Q: What does r2SCAN meta-GGA give for Y2AsO [Pmmn]?
A: The reflectance difference between polarizations at 555 nm is 11 points.